Calculated properties

Within r2SCAN with HSE06 band edges, interstitial titanium (Ti_i) in barium titanate (Amm2) (remark: further charges may be stable; By its imaginary polar vibration the perfect crystal would distort at 0 K, and these numbers are for the undistorted form) is found to have a (+4/+3) charge transition level above the VBM of 2.37 eV and a (+3/+2) charge transition level above the VBM of 3.67 eV.
Cl on O's site in CaV2O6 (C2/m) (site 4i at 0.09 0 0.73) was studied in r2SCAN with HSE06 band edges, where its (+1/0) charge transition level above the VBM equals 2.59 eV and its (+1/0) charge transition level below the CBM equals 1.92 eV.
Within hybrid DFT (HSE06), interstitial H in Ba4Zr3O10 (I4/mmm) is found to have a (+1/-1) charge transition level above the VBM of 3.34 eV and a (+1/-1) charge transition level below the CBM of 1.35 eV.
A fluorine-for-oxygen substitution (F_O) in hafnium titanate (P2/c) (site 4g at 0.24 0.08 0.59) was studied in hybrid DFT (HSE06) (remark: further charges may be stable), where its (+1/0) charge transition level above the VBM equals 3.76 eV and its (+1/0) charge transition level below the CBM equals 1.06 eV.
Within r2SCAN with HSE06 band edges, a vacant oxygen site (Va_O) in β-hafnium molybdate (C2/c) (site 8f at 0.13 0.46 0.66) (remark: further charges may be stable) is found to have a (+2/+1) charge transition level above the VBM of 2.43 eV and a (+2/+1) charge transition level below the CBM of 1.95 eV.
Within r2SCAN with HSE06 band edges, Si on Ga's site in GaAl2As3 (Cc) (remark: further charges may be stable) is found to have a (+1/-1) charge transition level above the VBM of 2.00 eV and a (+1/-1) charge transition level below the CBM of 0.08 eV.
S on N's site next to a vacancy of N in wurtzite AlN (P63mc) was studied in PBE0 (remark: S_N–v_N(+4) may not be converged), where its (+4/+3) charge transition level above the VBM equals 0.79 eV.
Within DD-RSH-CAM, a fluorine-for-selenium substitution (F_Se) in cristobalite-like germanium diselenide (I-42d) is found to have a (+1/0) charge transition level above the VBM of 1.31 eV, a (+1/0) charge transition level below the CBM of 1.68 eV, a (0/-1) charge transition level above the VBM of 1.62 eV and a (0/-1) charge transition level below the CBM of 1.38 eV.
A vacant arsenic site (Va_As) in BaCaMgAsP (Cmc21) was studied in DD-RSH-CAM (remark: further charges may be stable), where its (+3/+2) charge transition level above the VBM equals 0.01 eV, its (+3/+2) charge transition level below the CBM equals 1.46 eV, its (+2/+1) charge transition level above the VBM equals 0.59 eV, its (+2/+1) charge transition level below the CBM equals 0.88 eV, its (+1/0) charge transition level above the VBM equals 1.45 eV and its (+1/0) charge transition level below the CBM equals 0.02 eV.
Co on Hf's site in Er2HfS5 (Pnma) was studied in hybrid DFT (HSE06) (remark: 4f levels left out), where its (0/-1) charge transition level above the VBM equals 0.72 eV, its (0/-1) charge transition level below the CBM equals 1.36 eV, its (-1/-2) charge transition level above the VBM equals 0.73 eV and its (-1/-2) charge transition level below the CBM equals 1.35 eV.
Ga on Sr's site in Sr2GaSiP (P21/m) (site 2e at 0.18 0.25 0.4) was studied in hybrid DFT (HSE06), where its (+1/0) charge transition level above the VBM equals 0.43 eV and its (+1/0) charge transition level below the CBM equals 0.01 eV.
Within r2SCAN+rVV10 with HSE06 band edges, a manganese-for-gallium substitution (Mn_Ga) in K6Na3GaSb4 (P63/mmc) is found to have a (+1/0) charge transition level above the VBM of 0.07 eV, a (+1/0) charge transition level below the CBM of 1.31 eV, a (0/-1) charge transition level above the VBM of 0.87 eV and a (0/-1) charge transition level below the CBM of 0.51 eV.
Hydrogen in an interstitial position (H_i) in InGa7O12 (P-1) was studied in hybrid DFT (HSE06), where its (+1/0) charge transition level above the VBM equals 3.91 eV and its (+1/0) charge transition level below the CBM equals 0.03 eV.
Within hybrid DFT (HSE06), a fluorine-for-tellurium substitution (F_Te) in CuGaTeSe (Cc) is found to have a (+1/-1) charge transition level above the VBM of 0.79 eV and a (+1/-1) charge transition level below the CBM of 0.57 eV.
Within hybrid DFT (HSE06), interstitial beryllium (Be_i) in BeCN2 (I-4m2) is found to have a (+2/0) charge transition level above the VBM of 1.55 eV and a (+2/0) charge transition level below the CBM of 3.46 eV.
A vacant antimony site (Va_Sb) in FeSbS (P21/c) was studied in r2SCAN with HSE06 band edges (remark: further charges may be stable), where its (+2/0) charge transition level above the VBM equals 0.52 eV, its (+2/0) charge transition level below the CBM equals 0.79 eV, its (0/-1) charge transition level above the VBM equals 0.66 eV, its (0/-1) charge transition level below the CBM equals 0.66 eV, its (-1/-2) charge transition level above the VBM equals 0.88 eV and its (-1/-2) charge transition level below the CBM equals 0.44 eV.